DFT results

Li6Nb2O7 (P-1) by DFT-r2SCAN => volume of the conventional unit cell (Z = 1) 147.3 Å³
Y₃Co₂Sn₃ (C2/m, #12) by DFT-PBEsol => unit cell volume (Z = 2) 344.8 Å³
Cu₂HgCl₂Br₂ (C2, #5) by DFT-PBEsol => cell volume (14 atoms) 352.1 Å³
Ni₂PaTeO₈ (Cmmm, #65) by r²SCAN+U => cell volume 278.6 Å³, number of formula units Z 2, volume per atom 11.61 Å³
ZnGeWO6 (P312) by DFT-r2SCAN => unit cell volume 96.21 Å³, number of atoms in the cell 9, volume per atom 10.69 Å³
Sn₃CdO₄ (Amm2, #38) by DFT (LDA) => unit cell volume (Z = 2) 262.0 Å³
CsCl-type RuAl by SCAN => cell volume V 26.26 Å³, number of atoms in the cell 2
Zn₂SnGeN₄ (Pc, #7) by PET-MAD-S 1.6 (machine-learned potential) => volume of the unit cell 198.4 Å³, number of formula units Z 2, volume per atom 12.40 Å³